Simulation summary

With DFT-r2SCAN, we obtain for Hf5TaRu6 (space group Immm) an elastic stiffness constant C11 of 350 GPa, an elastic stiffness constant C12 of 131 GPa, an elastic stiffness constant C13 of 174 GPa, an elastic stiffness constant C22 of 393 GPa, an elastic stiffness constant C23 of 130 GPa and an elastic stiffness constant C33 of 349 GPa.
Calculations on CoW2Cl10 (space group Cc, #9) with r2SCAN+U+rVV10 yield an elastic stiffness constant C46 of 1.5 GPa.
With r2SCAN+rVV10 and r2SCAN, we obtain for PdP2S6 (space group C2) an elastic stiffness constant C11 of 101 GPa, an elastic stiffness constant C12 of 27.4 GPa, an elastic stiffness constant C13 of 5.3 GPa, an elastic stiffness constant C22 of 101 GPa, an elastic stiffness constant C23 of 5.9 GPa and an elastic stiffness constant C33 of 33.9 GPa.
Calculations on Ti6Ta2Mo (space group P-3, #147) with DFT-r2SCAN yield an elastic stiffness constant C15 of 3.7 GPa.